Computed values

When hexagonal Mg4Mn3Ga3 in P63/mmc is calculated with r2SCAN, the cell volume (Z = 2) is 348.8 Å³.
We ran r2SCAN on monoclinic CdCr2S3 in Cc and found that its unit cell volume is 531.4 Å³ and its number of formula units Z is 4.
When monoclinic Na3LaB2S6 in P21/c is calculated with HSE06, the unit-cell volume is 1103 Å³ and the number of atoms in the cell is 48.
We ran PBEsol on orthorhombic Ru4CoNi2 in Fmm2 and found that its unit-cell volume (28 atoms) is 339.0 Å³.
When cubic niobium nitride is calculated with r2SCAN, the conventional cell volume is 88.09 Å³, the number of formula units Z is 4 and the volume per atom is 11.01 Å³.
We ran r2SCAN+rVV10 on BiIn2Se4 in Imma and found that its cell volume (28 atoms) is 816.5 Å³.
We ran PET-OMAD-S (machine-learned potential) on pyrite platinum diphosphide and found that its volume of the conventional unit cell (12 atoms) is 184.7 Å³.
When orthorhombic Mg3SSe2 in Immm is calculated with PBEsol, the unit-cell volume (Z = 2) is 231.0 Å³.
When trigonal Sr2PbSe3 in P-3m1 is calculated with PET-OMat-S (machine-learned potential), the volume of the unit cell (Z = 1) is 186.1 Å³.
We ran rev-vdW-DF2 on orthorhombic TiV5 in Cmmm and found that its unit-cell volume is 164.9 Å³, its number of atoms in the cell is 12 and its volume per atom is 13.74 Å³.
When monoclinic magnesium nickel hydride in C2/c is calculated with r2SCAN+rVV10, the conventional cell volume is 528.1 Å³, the number of formula units Z is 8 and the volume per atom is 9.430 Å³.
We ran r2SCAN on orthorhombic Ti2NbAl3 in Cmmm and found that its unit cell volume (Z = 2) is 194.5 Å³ and its volume per atom is 16.21 Å³.
When hexagonal TaNb2C3 in P-62c is calculated with HSE12, the unit cell volume (Z = 2) is 143.3 Å³.
We ran r2SCAN on monoclinic Rb3Ag2F6 in C2/c and found that its unit-cell volume (44 atoms) is 820.2 Å³ and its volume per atom is 18.64 Å³.
When tetragonal CeIrAl4Ge2 in P4/mmm is calculated with PBEsol, the unit-cell volume (8 atoms) is 145.2 Å³.
When tetragonal Hf5ZnIn4 in P4/mmm is calculated with r2SCAN, the conventional cell volume (10 atoms) is 206.1 Å³.
We ran r2SCAN on cubic Mg2Pd6B in Fm-3m and found that its volume of the unit cell is 522.7 Å³ and its number of atoms in the cell is 36.
When In3GeO6 in Cmc21 is calculated with r2SCAN, the unit cell volume is 517.6 Å³ and the number of formula units Z is 4.
We ran PBEsol on La20Mn8AgC12Sb7 in Fm-3m and found that its conventional cell volume is 4211 Å³ and its number of formula units Z is 4.
We ran LDA on Cu2CdSiS4 in I-42m and found that its cell volume V (Z = 2) is 292.2 Å³.
We ran PBEsol on tetragonal iron trigallide in P42/mnm and found that its conventional cell volume is 245.9 Å³ and its number of formula units Z is 4.
We ran r2SCAN on orthorhombic ScCrOS2 in Pnma and found that its conventional cell volume is 310.2 Å³ and its number of formula units Z is 4.
We ran r2SCAN+rVV10 on cubic BiMg3I3 in I4132 and found that its conventional cell volume (Z = 8) is 2156 Å³.
When rhombohedral La3ScO6 in R3 is calculated with MACE-MPA-0 (machine-learned potential), the unit-cell volume (hexagonal axes) is 534.8 Å³ and the number of atoms in the cell is 30.